{"compound": "Be3MnTe4", "space_group": "I-42m, #121", "method": "r²SCAN+rVV10", "maximum on-site magnetic moment [μB]": 4.31, "saturation magnetic polarisation J_s [T]": 0.00, "energetic preference for ferromagnetism over the lowest-lying alternative ordering [meV per magnetic atom]": -8}
{"compound": "cooperite (platinum(II) sulfide)", "system": "ε = -2.25% along [001], all other strain components zero", "method": "PBEsol", "remark": "doubtful", "electron band mass [mₑ]": 0.31}
{"compound": "B4Li3", "space_group": "R-3m, #166", "method": "r²SCAN+rVV10", "net magnetic moment μ [Bohr magnetons per atom]": 0.00}
{"compound": "Al2AsGaN2", "space_group": "I-4m2, #119", "method": "PBEsol", "C33 [GPa]": 175.9, "C44 [GPa]": 79.09, "Poisson's ratio (Voigt–Reuss–Hill average)": 0.314, "Vickers hardness H_V from an empirical formula [GPa]": 8.465, "v_L (polycrystal) [km s⁻¹]": 6.827, "speed of sound (shear waves, polycrystal) [km s⁻¹]": 3.553}